Simulation summary

Al₇Mn₃Sc₃Si₅ (P6₃/mmc) / r²SCAN / energy of formation -0.46 eV/atom
Cr₂S₃O₁₂ (R3̄) / r2SCAN+U / calculated band gap 3.24 eV